Calculations on rhombohedral ScI3 (R-3) with r²SCAN+rVV10 yield a convex hull distance ΔE_hull of 0.0 meV per atom, a cohesive energy of the solid of 3.58 eV atom⁻¹, a D_calc of 4.66 g/cm³ and an energy of formation including the spin-orbit interaction of -1.419 eV atom⁻¹. In experiments on ScI3 (R-3), the cohesive energy is 3.23 eV per atom (heats of formation), the density is 4.7 g/cm³ and the formation enthalpy is -552 kJ/mol (FeCl3 type, 298 K).

Calculations on orthorhombic CuAuSi (Fmmm) with r2SCAN yield an interband ε2 at 3 eV of 14 and an interband ε2 at 5 eV of 7.0.

Calculations on trigonal Ni2ZnSi2 (P-3m1) with r2SCAN yield a Re εr at 633 nm wavelength of 7.4 and an ε2 at 633 nm of 17.

Calculations on holes in the valence band of orthorhombic K2AgAs (Cmcm) with HSE06+SOC yield a thermopower at 900 K for a doping level of 1e+18 cm⁻³ of 808 μV K⁻¹, a thermopower at 900 K for a doping level of 1e+19 cm⁻³ of 610 μV K⁻¹, a thermopower at 900 K for a doping level of 1e+20 cm⁻³ of 413 μV K⁻¹ and a thermopower at 900 K for a doping level of 1e+21 cm⁻³ of 221 μV K⁻¹.

With OFR2, we obtain for half-Heusler ZrNiSn an incompressibility of 129 GPa.

With r2SCAN, we obtain for monoclinic Li5ReO6 (C2/m) an average electron effective mass of 1.90 m₀.

Calculations on triclinic Fe2(NH3)10OCl4·8NH3 (P-1) with r²SCAN+U+rVV10 yield a Fe 3d orbital occupancy per atom of 5.7, an occupied Fe 3d band centre relative to the VBM of -5.08 eV, an O 2p orbital occupancy per atom of 5.1, an occupied O 2p band centre relative to the VBM of -1.62 eV, a N 2p orbital occupancy per atom of 4.4 and an occupied N 2p band centre relative to the VBM of -4.61 eV.

Calculations on Cd substituting for Tl in Na2TlInS4 (P2/m) (1 in 4) with r²SCAN+D3(BJ) yield a substitutional energy of -0.03 eV.

Calculations on orthorhombic Mg2Ag3Al (Cmmm) with r2SCAN yield a N_4d(EF) of Ag in states/(eV·Ag atom) of 0.030 and a N_3p(EF) of Al in states/(eV·Al atom) of 0.35.

With AMSET without the carriers' screening of phonons (r²SCAN's bands fitted to HSE06's, with spin-orbit coupling), we obtain for orthorhombic AgGaTeS (Pna2_1) (temperature: 900, bands: hse06, carriers: electrons, doping: 19) a Fröhlich scattering fraction for electrons in the impurity-free crystal at 900 K of 93 %, an electron POP scattering rate at 900 K (undoped crystal) of 95.5 per ps and an AMSET-predicted Seebeck coefficient α at 900 K for 10¹⁹ cm⁻³ electron doping of -213 μV K⁻¹.

With r2SCAN, we obtain for LaCu2Ge2 (I4/mmm) an energy below which phonons contribute half of the electrical resistivity at 77 K of 9.7 meV.

Calculations on Zn on Te's site in ZnTe (F-43m) with HSE06 yield a zero-phonon energy for hole capture at a centre of charge 0 of 1.27 eV, a dFC (hole capture, initial charge state 0) of 0.41 eV, an average phonon energy ⟨ħω⟩ for hole trapping at a defect of charge 0 of 17 meV, a Huang–Rhys factor (lower bound) for hole capture in the 0 charge state of 24.3, a classical hole capture barrier (q = 0) of 0.44 eV and a vertical emission energy for radiative hole capture by the 0 state of 0.86 eV.

With PBEsol, we obtain for trigonal In2Al4N5Sb (P3m1) an electronic DOS in a window of about ±0.4 eV centered on the Fermi energy of 0.119 states/eV per atom.

With r2SCAN, we obtain for monoclinic Ba2Pt6InSi (C2/m) a Re εr at 633 nm wavelength of 4.6 and an ε2 at 633 nm of 20.

Calculations on glassy Zr0.69Ba0.16Nb0.15O1.915 with r²SCAN with HSE06's shift (remark: a learned potential made the glass) yield a calculated Tauc gap of 4.609 eV and a n at 633 nm of 2.117.

Calculations on monoclinic Rb2Tl2PdO6 (C2/m) (absolute temperature 300 K) with r2SCAN yield a median MFP of heat-carrying phonons of 23 nm, a κ-weighted median phonon speed of 2.2 km s⁻¹ and a median relaxation time τ of the heat carriers of 10 ps.